First-principles data

r2SCAN meta-GGA run on AlLuMn in P4/nmm, tetragonal finished: cell volume V (Z = 2) = 121.7 Å³, volume per atom = 20.28 Å³
MACE-MPA-0 (machine-learned potential) run on Cu2Te4TiZn in Aem2, orthorhombic finished: cell volume (32 atoms) = 913.5 Å³, volume per atom = 28.55 Å³
SG4 run on TiTaIr2 in Pm finished: unit cell volume = 61.61 Å³, number of formula units Z = 1
r2SCAN meta-GGA run on LuRh2Y in Fm-3m, cubic finished: volume of the conventional unit cell (Z = 4) = 307.5 Å³